Computed values

MgCo2Ga [P4/mmm] / r²SCAN / heat of formation 0.0 eV per atom